{"formula": "CMgO3", "sg": "P321, #150", "case": "temp. 300 K", "xc": "r2SCAN", "phonon frequency below which 50% of the heat is carried [cm^-1]": 128, "phonon frequency below which 90% of the heat is carried [cm^-1]": 239}
{"formula": "GdP5", "sg": "P21/m, #11", "case": "temp. 300 K", "xc": "r2SCAN", "phonon frequency below which 50% of the heat is carried [cm^-1]": 51, "phonon frequency below which 90% of the heat is carried [cm^-1]": 131}
{"formula": "AgBa4CuO6", "sg": "Cmcm, #63", "case": "temp. 300 K", "xc": "r2SCAN", "phonon frequency below which 50% of the heat is carried [cm^-1]": 43, "phonon frequency below which 90% of the heat is carried [cm^-1]": 124}
{"formula": "CdSb2Sn", "sg": "I-42d, #122", "case": "temp. 600 K", "xc": "r2SCAN+rVV10", "phonon frequency below which 50% of the heat is carried [cm^-1]": 23, "phonon frequency below which 90% of the heat is carried [cm^-1]": 71}
{"formula": "Mn4N12OP6", "sg": "I-43m, #217", "case": "temp. 600 K", "xc": "r2SCAN", "phonon frequency below which 50% of the heat is carried [cm^-1]": 66, "phonon frequency below which 90% of the heat is carried [cm^-1]": 204}
{"formula": "Ga2MgO4", "sg": "P4122, #91", "case": "temp. 300 K", "xc": "r2SCAN", "phonon frequency below which 50% of the heat is carried [cm^-1]": 76, "phonon frequency below which 90% of the heat is carried [cm^-1]": 135}
{"formula": "BiLa3O7", "sg": "Cmcm, #63", "case": "temp. 300 K", "xc": "r2SCAN", "phonon frequency below which 50% of the heat is carried [cm^-1]": 48, "phonon frequency below which 90% of the heat is carried [cm^-1]": 157}
{"formula": "PbRb2Se4Th", "sg": "P2/m, #10", "case": "temp. 300 K", "xc": "r2SCAN+rVV10", "phonon frequency below which 50% of the heat is carried [cm^-1]": 33, "phonon frequency below which 90% of the heat is carried [cm^-1]": 94}
{"formula": "CsZn4P3", "sg": "P4/mmm", "case": "at 300 K", "xc": "r2SCAN", "phonon frequency below which 50% of the heat is carried [cm^-1]": 46, "phonon frequency below which 90% of the heat is carried [cm^-1]": 134}
{"formula": "AuIrS2", "sg": "P63/mmc, #194", "case": "temp. 300 K", "xc": "r2SCAN", "phonon frequency below which 50% of the heat is carried [cm^-1]": 52, "phonon frequency below which 90% of the heat is carried [cm^-1]": 132}
{"formula": "Ca3Ta2O8", "sg": "C2/c", "case": "at 300 K", "xc": "r2SCAN", "phonon frequency below which 50% of the heat is carried [cm^-1]": 50, "phonon frequency below which 90% of the heat is carried [cm^-1]": 314}
{"formula": "Ca3O6Pt", "sg": "R-3, #148", "case": "temp. 300 K", "xc": "r2SCAN", "phonon frequency below which 50% of the heat is carried [cm^-1]": 56, "phonon frequency below which 90% of the heat is carried [cm^-1]": 130}